First-principles data

With PET-OMat-S (machine-learned potential), we obtain for Pb$_4$CdTe$_5$ (Immm, #71) a shear modulus (Hill average) of 15.02 GPa, a Young's modulus (Hill average) of 39.89 GPa, a Poisson's ratio (Hill average) of 0.328, a longitudinal speed of sound in a polycrystal of 2.764 km/s, a transverse speed of sound in a polycrystal of 1.398 km/s and an elastic Debye temperature of 143.9 K.
Calculations on Si2CO6 (C2/c) with r2SCAN+rVV10 yield a theoretical least direct gap of 6.49 eV.
With G0W0@HSE06, we obtain for Sb$_3$Se$_2$ (C2/m, #12) (start: HSE06) a least direct gap by G0W0 from HSE06 of 0.64 eV and an excess of the least direct gap over the band gap by G0W0 from HSE06 of 0.14 eV.
Calculations on $\mathrm{V_{Ga}}$[0] (site 1 of 2) in Ga$_3$AlSb$_4$ (C222$_1$, #20) (32-atom simulation cell, with respect to the elemental phases) with SevenNet-0 (machine-learned potential) yield a formation energy of 1.17 eV.